{"formula": "Ta₃Nb₃As₃Sb₂P", "sg": "C2", "xc": "BEEF-vdW", "cell volume V [Å³]": 448.5, "number of formula units Z": 2, "volume per atom [Å³]": 18.69}
{"formula": "KBa", "sg": "Pm3̄m", "xc": "optB88-vdW", "cell volume V (2 atoms) [Å³]": 117.1}
{"formula": "Hf₃AlN", "sg": "Cmcm", "xc": "r2SCAN+D3(BJ)-ATM", "cell volume (20 atoms) [Å³]": 329.8, "volume per atom [Å³]": 16.49}
{"formula": "WZrSiGe", "sg": "Pmm2", "xc": "PET-MAD-S 1.6 (machine-learned potential)", "remark": "doubtful: it relaxed to a cell whose proportions differ from the given one's by over 8%", "volume of the conventional unit cell (8 atoms) [Å³]": 135.9}
{"formula": "Ti3Co4", "sg": "I4/mmm", "xc": "AM05", "unit cell volume (14 atoms) [Å³]": 174.9}
{"formula": "Hf₃NbCN₂", "sg": "Imm2", "xc": "SOGGA11", "unit cell volume (Z = 2) [Å³]": 186.1, "volume per atom [Å³]": 13.29}
{"formula": "Cu2ZrP2", "sg": "P-3m1", "xc": "DFT-LDA", "cell volume V (5 atoms) [Å³]": 73.85}
{"formula": "hexagonal niobium disilicide", "xc": "GGA-PBEsol", "volume of the conventional unit cell (9 atoms) [Å³]": 129.5, "volume per atom [Å³]": 14.38}
{"formula": "PtMg₂", "sg": "Fm3̄m", "xc": "r2SCAN+SOC", "conventional cell volume (12 atoms) [Å³]": 240.6, "volume per atom [Å³]": 20.05}
{"formula": "Ga2Al3PSb4", "sg": "R3m", "xc": "r²SCAN", "unit cell volume (hexagonal axes) [Å³]": 819.9, "number of formula units Z": 3}
{"formula": "silver hexafluoroantimonate (AgSbF₆)", "sg": "R3̄", "xc": "PBEsol+D3(BJ)", "unit-cell volume (hexagonal axes, 24 atoms) [Å³]": 333.1, "volume per atom [Å³]": 13.88}
{"formula": "wolframite-type InVO4", "sg": "P2/c", "xc": "r2SCAN+rVV10", "cell volume (Z = 2) [Å³]": 130.6, "volume per atom [Å³]": 10.88}
{"formula": "Sn₂LaTaO₆", "sg": "C2/m", "xc": "GGA-PBEsol", "conventional cell volume (20 atoms) [Å³]": 306.5, "volume per atom [Å³]": 15.33}
{"formula": "Ga₂NAs", "sg": "R3m", "xc": "GGA-PBEsol", "unit-cell volume (hexagonal axes, Z = 6) [Å³]": 399.4}
{"formula": "ordered Si₀.₅Ge₀.₅", "sg": "P3m1", "xc": "Tersoff (force field)", "volume of the unit cell [Å³]": 127.7, "number of atoms in the cell": 6}
{"formula": "Ba₂YCu₂Si₂", "sg": "R3̄m", "xc": "r2SCAN+rVV10", "unit cell volume (hexagonal axes) [Å³]": 584.6, "number of atoms in the cell": 21, "volume per atom [Å³]": 27.84}